Simulation summary

| Crystal | Symmetry | System | Theory | Remark | Result |
|---|---|---|---|---|---|
| Sr<sub>2</sub>RhBiN | P4/mmm | - | r²SCAN+rVV10 | - | N NQCC (absolute value) 2.81 MHz; position of the highest-frequency peak in the nitrogen NQR spectrum 2.11 MHz |
| FeZr<sub>6</sub>Cl<sub>14</sub> | Cmce | - | r²SCAN+rVV10 | - | √⟨u_a²⟩ of Cl at 298 K 0.133 Å; b-axis RMS displacement of Cl at 298 K 0.131 Å; √⟨u_c²⟩ of Cl at 298 K 0.135 Å |
| Y<sub>2</sub>Co<sub>2</sub>In | Immm | on the lattice of Y2Ir2In | r²SCAN | - | mean NN distance 2.654 Å; Co-site bond length averaged over the 10 nearest neighbours 2.971 Å |
| K4AuBi | C2/c | - | r²SCAN | - | EFG V<sub>zz</sub> (Bi) 13.5 ×10²¹ V/m²; η of the EFG at Bi 0.32; Bi NQCC (absolute value) 137 MHz; position of the highest-frequency peak in the bismuth NQR spectrum 22.7 MHz |
| non-crystalline Se<sub>65</sub>Ge<sub>18</sub>Sb<sub>17</sub> | - | - | r²SCAN+rVV10 | a learned potential made the glass | specific heat capacity in the harmonic approximation at 500 K 0.288 J g⁻¹ K⁻¹; specific heat capacity in the harmonic approximation at 600 K 0.289 J g⁻¹ K⁻¹ |
| Ti2WSi6 | C222 | - | r²SCAN | - | stiffness coefficient c<sub>44</sub> 131 GPa; stiffness coefficient c<sub>55</sub> 130 GPa; stiffness coefficient c<sub>66</sub> 164 GPa |
| Ag<sub>2</sub>Mn<sub>3</sub>O<sub>8</sub> | C2/m | - | r²SCAN+U | - | DOS at the Fermi level 0.21 per eV per atom |
| AgAlSe<sub>2</sub>(103)/AgAlS<sub>2</sub>(103) heterostructure | - | - | HSE | not checked against measurements | valence band step from AgAlS<sub>2</sub> to AgAlSe<sub>2</sub> 0.58 eV; conduction band step from AgAlS<sub>2</sub> to AgAlSe<sub>2</sub> -0.30 eV |